DFT results

## ScZr2N3 (space group Immm)
r²SCAN results
field gradient Vzz (Sc): -0.30 ×10²¹ V/m²
field gradient's asymmetry (Sc): 0.08
quadrupole coupling size (Sc): 1.58 MHz
highest NQR line (Sc): 0.339 MHz
field gradient Vzz (Zr): 0.54 ×10²¹ V/m²
field gradient's asymmetry (Zr): 0.46

## As<sub>2</sub>Pd<sub>3</sub>Ru (space group Ibam)
r²SCAN results
field gradient Vzz (Ru): -2.57 ×10²¹ V/m²
field gradient's asymmetry (Ru): 0.16
quadrupole coupling size (Ru): 28.6 MHz
highest NQR line (Ru): 8.52 MHz
field gradient Vzz (As): -13.9 ×10²¹ V/m²
field gradient's asymmetry (As): 0.70